DFT results

[r²SCAN+rVV10] ZrTeSe in P3m1, no. 156: band centre from the Fermi level (filled shells, Se 4p) = -3.43 eV
[r²SCAN+rVV10] K3Tl4I8 in C2/m: band centre from the Fermi level (filled shells, I 5p) = -1.71 eV
[r2SCAN] SnMgSc4C2 in P-6m2, no. 187: band centre from the Fermi level (filled shells, C 2p) = -2.24 eV
[r2SCAN] Ti5GaSe8 in P1, no. 1: band centre from the Fermi level (filled shells, Se 4p) = -3.78 eV
[r²SCAN+rVV10] CeTe (cerium monotelluride) in Fm-3m, no. 225: band centre from the Fermi level (filled shells, Te 5p) = -4.00 eV
[r²SCAN+rVV10] GaInMnS4 in R3m, no. 160: band centre from the Fermi level (filled shells, Ga 4s) = -9.49 eV, electrons per atom (filled shells, Ga 4p) = 1.6, electrons per atom (filled shells, S 3p) = 4.7, band centre from the Fermi level (filled shells, S 3p) = -4.23 eV
[r2SCAN] Na3Cr2USe6 in C2/m: band centre from the Fermi level (filled shells, Se 4p) = -3.55 eV
[r²SCAN+rVV10] La6PSe5 in C2/m, no. 12: band centre from the Fermi level (filled shells, Se 4p) = -4.37 eV
[r²SCAN+rVV10] InTe3 in Cmcm: band centre from the Fermi level (filled shells, Te 5p) = -3.12 eV
[r²SCAN+rVV10] Y7SbAs5 in Cmcm, no. 63: band centre from the Fermi level (filled shells, As 4s) = -11.01 eV, electrons per atom (filled shells, As 4p) = 3.9, band centre from the Fermi level (filled shells, As 4p) = -2.95 eV
[r²SCAN+rVV10] Ge4SbTe5 (GST-415) in Immm, no. 71: band centre from the Fermi level (filled shells, Sb 5p) = -3.93 eV, electrons per atom (filled shells, Te 5s) = 1.8, band centre from the Fermi level (filled shells, Te 5s) = -11.94 eV, electrons per atom (filled shells, Te 5p) = 4.1, band centre from the Fermi level (filled shells, Te 5p) = -3.63 eV
[r²SCAN+rVV10] BiY6Se4 in Cmcm, no. 63: band centre from the Fermi level (filled shells, Se 4p) = -5.06 eV
[r²SCAN+rVV10] AuAg2SiTe4 in I-42m, no. 121: band centre from the Fermi level (filled shells, Te 5s) = -11.48 eV, electrons per atom (filled shells, Te 5p) = 4.4, band centre from the Fermi level (filled shells, Te 5p) = -2.94 eV
[r²SCAN+rVV10] BiBa2SbSe5 in Cmc2_1, no. 36: band centre from the Fermi level (filled shells, Sb 5s) = -9.17 eV, electrons per atom (filled shells, Sb 5p) = 2.5, electrons per atom (filled shells, Se 4p) = 4.9, band centre from the Fermi level (filled shells, Se 4p) = -3.07 eV
[r²SCAN+rVV10] GaNiTe2 in I-42d, no. 122: band centre from the Fermi level (filled shells, Te 5s) = -12.07 eV, electrons per atom (filled shells, Te 5p) = 4.3, band centre from the Fermi level (filled shells, Te 5p) = -3.76 eV
[r²SCAN+rVV10] Bi4Ga4CdS in R3m, no. 160: band centre from the Fermi level (filled shells, Bi 6s) = -11.34 eV, electrons per atom (filled shells, Bi 6p) = 3.3, band centre from the Fermi level (filled shells, Bi 6p) = -2.96 eV, electrons per atom (filled shells, S 3p) = 5.0, band centre from the Fermi level (filled shells, S 3p) = -4.08 eV
[r²SCAN+U+rVV10] CsPb2MnBr8 in P-1: band centre from the Fermi level (filled shells, Mn 3d) = -3.96 eV, electrons per atom (filled shells, Br 4p) = 5.4, band centre from the Fermi level (filled shells, Br 4p) = -2.01 eV
[r²SCAN+rVV10] MnTlGeSe3 in P2_1/m, no. 11: band centre from the Fermi level (filled shells, Ge 4s) = -8.51 eV, electrons per atom (filled shells, Ge 4p) = 2.3, electrons per atom (filled shells, Se 4p) = 4.6, band centre from the Fermi level (filled shells, Se 4p) = -3.12 eV
[r2SCAN] LuCoC in P42/mmc: band centre from the Fermi level (filled shells, C 2p) = -3.67 eV
[r2SCAN] SnSc4C2Sb in P-6m2, no. 187: band centre from the Fermi level (filled shells, C 2p) = -2.21 eV, electrons per atom (filled shells, Sb 5s) = 1.7, band centre from the Fermi level (filled shells, Sb 5s) = -9.69 eV, electrons per atom (filled shells, Sb 5p) = 3.6, band centre from the Fermi level (filled shells, Sb 5p) = -3.20 eV
[r²SCAN+rVV10] PaKTe2 in R-3m, no. 166: band centre from the Fermi level (filled shells, Te 5s) = -11.68 eV, electrons per atom (filled shells, Te 5p) = 4.5, band centre from the Fermi level (filled shells, Te 5p) = -3.33 eV
[r2SCAN] La4Ga2C in I4/mmm: band centre from the Fermi level (filled shells, Ga 4p) = -1.07 eV, electrons per atom (filled shells, C 2p) = 3.1, band centre from the Fermi level (filled shells, C 2p) = -1.66 eV
[r²SCAN+rVV10] U2MgK2Se6 in C2/m, no. 12: band centre from the Fermi level (filled shells, Se 4p) = -2.77 eV
[r²SCAN+rVV10] Bi3La8AsTe4 in R-3m, no. 166: band centre from the Fermi level (filled shells, Te 5s) = -12.08 eV, electrons per atom (filled shells, Te 5p) = 4.4, band centre from the Fermi level (filled shells, Te 5p) = -3.85 eV
[r²SCAN+rVV10] Sn2CeK3Se6 in C2/m, no. 12: band centre from the Fermi level (filled shells, Sn 5s) = -5.71 eV, electrons per atom (filled shells, Sn 5p) = 1.8, electrons per atom (filled shells, Se 4p) = 4.7, band centre from the Fermi level (filled shells, Se 4p) = -2.30 eV
[r²SCAN+rVV10] Mo3TlTe3 in P6_3/m, no. 176: band centre from the Fermi level (filled shells, Te 5s) = -12.00 eV, electrons per atom (filled shells, Te 5p) = 4.3, band centre from the Fermi level (filled shells, Te 5p) = -3.48 eV
[r²SCAN+rVV10] Sn2CaAs2 in R-3m, no. 166: band centre from the Fermi level (filled shells, As 4p) = -3.59 eV